Q: What does r²SCAN give for LaIr2Si2 in I4/mmm, #139?
A: The unit cell volume is 176.6 Å³ and the number of formula units Z is 2.

Q: What does r²SCAN+rVV10 give for Bi2Ge3Te6 in R-3m, #166?
A: The unit cell volume (hexagonal axes, Z = 3) is 995.3 Å³.

Q: What does r²SCAN give for La4SbS7 in P-4m2?
A: The unit cell volume (Z = 1) is 285.8 Å³ and the volume per atom is 23.81 Å³.

Q: What does r²SCAN give for EuY3In4 in I4/mmm?
A: The unit cell volume is 436.5 Å³ and the number of atoms in the cell is 16.

Q: What does GGA-PBEsol give for LuVS4 in C2/c, #15?
A: The unit cell volume is 449.4 Å³ and the number of atoms in the cell is 24.

Task: estimate the SevenNet-0 (machine-learned potential) result for ZnS in P6_3mc, #186.
Answer: unit cell volume (Z = 14) 567.0 Å³ and volume per atom 20.25 Å³

Task: estimate the r²SCAN result for MnIrBeSi in F-43m, #216.
Answer: unit cell volume 197.8 Å³ and number of formula units Z 4

Task: estimate the PET-OMat-S (machine-learned potential) result for AgAl5 in P4/mmm, #123.
Answer: unit cell volume 99.73 Å³ and number of formula units Z 1

Task: estimate the GGA-PBEsol result for Nb3CrC3 in R3m, #160.
Answer: unit cell volume (hexagonal axes) 237.4 Å³ and number of atoms in the cell 21

Q: What does r²SCAN give for HfZr2O5Te in Pmmn?
A: The unit cell volume is 254.5 Å³, the number of atoms in the cell is 18 and the volume per atom is 14.14 Å³.

Q: What does r²SCAN give for ordered K2.5Rb0.5TeF in I4/mmm, #139?
A: The unit cell volume is 597.1 Å³ and the number of atoms in the cell is 20.

Task: estimate the r²SCAN result for Ni3MoTe4 in P-43m.
Answer: unit cell volume (8 atoms) 189.4 Å³ and volume per atom 23.67 Å³

Q: What does LAK give for AgAlTe2 in I-42d, #122?
A: The unit cell volume (16 atoms) is 520.8 Å³.

Task: estimate the GGA-PBEsol result for GeOSe in P4/nmm, #129.
Answer: unit cell volume 113.0 Å³, number of atoms in the cell 6 and volume per atom 18.83 Å³

Q: What does HSE give for WO3 in Pnma, #62?
A: The unit cell volume (Z = 4) is 232.6 Å³ and the volume per atom is 14.54 Å³.

Task: estimate the HSE result for Cu10SnGe in C2/m, #12.
Answer: unit cell volume 313.1 Å³ and number of formula units Z 2

Task: estimate the LDA result for ordered Cd0.25Zn0.75Se0.25Te0.75 in Amm2, #38.
Answer: unit cell volume (16 atoms) 437.8 Å³ and volume per atom 27.36 Å³

Q: What does r²SCAN+rVV10 give for Y2Cu4Sb5 in I4/mmm, #139?
A: The unit cell volume (Z = 2) is 467.7 Å³ and the volume per atom is 21.26 Å³.

Q: What does GGA-PBE give for Mg3SSe2 in P3m1?
A: The unit cell volume (Z = 1) is 153.4 Å³ and the volume per atom is 25.56 Å³.

Q: What does LDA give for In4Bi3Sb in I4mm?
A: The unit cell volume (Z = 2) is 452.0 Å³.

Task: estimate the MACE-MPA-0 (machine-learned potential) result for SrMgNb2O6 in P4/mmm.
Answer: unit cell volume 132.3 Å³ and number of atoms in the cell 10

Q: What does MACE-MPA-0 (machine-learned potential) give for ordered CuGa0.5In0.5O2 in P-3m1, #164?
A: The unit cell volume is 103.6 Å³, the number of atoms in the cell is 8 and the volume per atom is 12.95 Å³.

Task: estimate the vdW-DF-cx result for alpha-W.
Answer: unit cell volume (2 atoms) 31.77 Å³

Task: estimate the EAM (force field) result for AgAl in P-3m1, #164 (remark: doubtful: it relaxed to a cell whose proportions differ from the given one's by over 8%).
Answer: unit cell volume 67.95 Å³ and number of formula units Z 2